Calculated properties

[r2SCAN meta-GGA] SmHO2 (space group P21/m) (remark: other calculations of this phase find no net moment): net magnetic moment per f.u. = 5.0 Bohr magnetons
[rVV10] V3O4 (space group I4/mmm) (remark: doubtful; other calculations of this phase find no net moment): net magnetic moment per f.u. = 1.50 Bohr magnetons